Simulation summary

formula; space group; theory; remark; maximum polar LO phonon wavenumber [1/cm]
PdSe2O5; C2/c; r2SCAN and r2SCAN+rVV10; -; 841
TlErS2; R-3m; r2SCAN and r2SCAN+rVV10; -; 294
Ag2BeGeO4; I-4; r2SCAN; -; 849
Mn2(HPO3)F2; Pnma; r2SCAN+U and HSE06; -; 2547
GaPOSe3; P1; r2SCAN; -; 1014
TiV2O7; Pa-3; r2SCAN; -; 1029
Ba2MnB6O12; R-3; r2SCAN+U and HSE06; -; 1531
BaAl4Sb2O12; I4/m; r2SCAN; -; 844
V(BF4)F; C2/c; r2SCAN+U and HSE06; has imaginary modes; 1153
Nd3GaO6; Cmc21; r2SCAN; -; 658
CsMgCl3; P63/mmc; r2SCAN and r2SCAN+rVV10; -; 357
Li8TaNb7O24; R3; r2SCAN; -; 893
V7S8; P-1; PBEsol+U; -; 378
KCuCrF6; P21/c; r2SCAN+U and HSE06; -; 643
ZnAl2SeS3; P1; r2SCAN; -; 495
Li2PtO3; C2/m; r2SCAN; -; 667
CsRb2SiF7; P4/mbm; r2SCAN; -; 781
CaMgSc4S8; R3m; r2SCAN; -; 412
monoclinic Sr2SiO4; -; r2SCAN; -; 1025
pseudobrookite MgTi2O5; -; r2SCAN; -; 904
GaS2; P-1; r2SCAN and r2SCAN+rVV10; -; 416
Mg4VO5; I4/m; r2SCAN+U and HSE06; -; 705
Rb2B12H12; Fm-3; r2SCAN; -; 2576
SrCuCoF6; C2; r2SCAN+U and HSE06; -; 524